Crystal	Space group	System	Theory	Result
Cl8In2Sr	P2/c	-	r2SCAN+rVV10	calculated band gap E_g 4.0 eV
O7TaY3	C2221	at 300 K	r2SCAN meta-GGA	lattice thermal conductivity κ_L in the a direction 2.2 W/m-K; κ_ph ∥ b 2.2 W/m-K; c-axis phonon thermal conductivity k_ph 3.3 W/m-K
Ge2Si8Ta2W3	C2	-	r2SCAN+rVV10	atomic volume 14 Å^3/atom
Cs4Np3O12Tl	I4/mmm	-	r2SCAN+U	E above hull 47 meV/atom; crystal density 7.53 g cm⁻³
Cu15O32V9(001)	C2/m	-	r2SCAN meta-GGA	γ_surf 0.5 J m⁻²
ScTi3	Pmm2	-	r2SCAN meta-GGA	ω_p 2.66 eV; rms band velocity at the Fermi level 2.72 ×10⁵ m/s; electrical resistivity times electron MFP 20.3 ×10⁻¹⁶ Ω m²; ħω_p,min 2.28 eV; maximum plasma energy ħω_p 2.90 eV; ρλ along the most favorable axis 17.4 ×10⁻¹⁶ Ω m²
Hf7ZrO16	I-4m2	-	r2SCAN0	net magnetization 0.0 μB per atom
AlInS4Zn	I-4	-	HSE06 hybrid DFT	calculated lowest direct bandgap 3.303 eV; Hill-averaged shear modulus G_H 24.22 GPa; E_Hill 61.00 GPa; stiffness matrix element C11 60.88 GPa; stiffness matrix element C12 29.15 GPa; stiffness matrix element C13 34.62 GPa